DFT results

Hole-type charge carriers in ordered MgTe0.5Se0.5 (space group I-42d, No. 122) was studied in HSE06 with spin–orbit coupling, where its largest ratio of power factor to scattering time at 300 K equals 9.8 ×10¹⁰ W/(m K² s), its largest ratio of power factor to scattering time at 600 K equals 23 ×10¹⁰ W/(m K² s) and its largest ratio of power factor to scattering time at 900 K equals 30 ×10¹⁰ W/(m K² s).
Within HSE06 with spin–orbit coupling, electrons in Ba3ZnPtO6 (space group R-3c) (remark: The electrons are so heavy that they may hop rather than move in bands, which the calculation assumes) is found to have a largest ratio of power factor to scattering time at 300 K of 11 ×10¹⁰ W/(m K² s), a largest ratio of power factor to scattering time at 600 K of 15 ×10¹⁰ W/(m K² s) and a largest ratio of power factor to scattering time at 900 K of 15 ×10¹⁰ W/(m K² s).
Hole-type charge carriers in VCu3SeS3 (space group R3m, No. 160) was studied in HSE06 with spin–orbit coupling, where its maximum S²σ/τ at 300 K for abs(S) ≥ 100 μV/K equals 13 ×10¹⁰ W/(m K² s).
Electron carriers in B1 KF was studied in r2SCAN with spin–orbit coupling, where its largest ratio of power factor to scattering time at 300 K equals 3.1 ×10¹⁰ W/(m K² s), its largest ratio of power factor to scattering time at 600 K equals 8.7 ×10¹⁰ W/(m K² s) and its largest ratio of power factor to scattering time at 900 K equals 16 ×10¹⁰ W/(m K² s).
Electron carriers in TaNa3F8 (space group C2/c, No. 15) was studied in r2SCAN with spin–orbit coupling (remark: The electrons are so heavy that they may hop rather than move in bands, which the calculation assumes), where its largest ratio of power factor to scattering time at 300 K equals 4.0 ×10¹⁰ W/(m K² s), its largest ratio of power factor to scattering time at 600 K equals 3.0 ×10¹⁰ W/(m K² s) and its largest ratio of power factor to scattering time at 900 K equals 2.2 ×10¹⁰ W/(m K² s).
Within HSE06 with spin–orbit coupling, electron carriers in alpha-Zn3P2O8 is found to have a largest ratio of power factor to scattering time at 300 K of 2.8 ×10¹⁰ W/(m K² s), a largest ratio of power factor to scattering time at 600 K of 7.9 ×10¹⁰ W/(m K² s) and a largest ratio of power factor to scattering time at 900 K of 14 ×10¹⁰ W/(m K² s).
Hole-type charge carriers in ordered AlSb0.125As0.875 (space group F-43m, No. 216) was studied in r2SCAN with spin–orbit coupling, where its maximum S²σ/τ at 300 K for abs(S) ≥ 100 μV/K equals 6.4 ×10¹⁰ W/(m K² s) and its maximum S²σ/τ at 600 K for abs(S) ≥ 100 μV/K equals 23 ×10¹⁰ W/(m K² s).
Hole-type charge carriers in ordered Sr0.5Ca0.5ZrO3 (space group Cmmm, No. 65) was studied in HSE06 with spin–orbit coupling, where its maximum S²σ/τ at 300 K for abs(S) ≥ 100 μV/K equals 17 ×10¹⁰ W/(m K² s).
Hole-type charge carriers in ZrMgN2 (space group I4_1/amd, No. 141) was studied in r2SCAN with spin–orbit coupling (remark: The undoped crystal's own electrons and holes change the coefficient by 10 μV/K or more up to 10¹⁸ per cm³ at 900 K, and the second set's often at heavier doping and lower temperature too. Those values hang on the gap, and on giving electrons and holes the same relaxation time. r2SCAN usually makes a gap too narrow. HSE06 gives these bands a gap of 1.57 eV), where its largest ratio of power factor to scattering time at 300 K equals 11 ×10¹⁰ W/(m K² s), its largest ratio of power factor to scattering time at 600 K equals 37 ×10¹⁰ W/(m K² s) and its largest ratio of power factor to scattering time at 900 K equals 75 ×10¹⁰ W/(m K² s).
Within HSE06 with spin–orbit coupling, electrons in IrN2 (space group P21/c) is found to have a largest ratio of power factor to scattering time at 300 K of 17 ×10¹⁰ W/(m K² s), a largest ratio of power factor to scattering time at 600 K of 42 ×10¹⁰ W/(m K² s) and a largest ratio of power factor to scattering time at 900 K of 66 ×10¹⁰ W/(m K² s).
Electron carriers in TaY3O7 (space group C222_1, No. 20) was studied in HSE06 with spin–orbit coupling, where its largest ratio of power factor to scattering time at 300 K equals 8.5 ×10¹⁰ W/(m K² s), its largest ratio of power factor to scattering time at 600 K equals 18 ×10¹⁰ W/(m K² s) and its largest ratio of power factor to scattering time at 900 K equals 24 ×10¹⁰ W/(m K² s).
Within r2SCAN with spin–orbit coupling, hole-type charge carriers in ZnCu2SiSe4 (space group I-4, No. 82) (remark: The undoped crystal's own electrons and holes change the coefficient by 10 μV/K or more up to 10¹⁸ per cm³ at 900 K, and the second set's often at heavier doping and lower temperature too. Those values hang on the gap, and on giving electrons and holes the same relaxation time. r2SCAN usually makes a gap too narrow. HSE06 gives these bands a gap of 1.87 eV) is found to have a largest ratio of power factor to scattering time at 300 K of 16 ×10¹⁰ W/(m K² s), a largest ratio of power factor to scattering time at 600 K of 43 ×10¹⁰ W/(m K² s) and a largest ratio of power factor to scattering time at 900 K of 63 ×10¹⁰ W/(m K² s).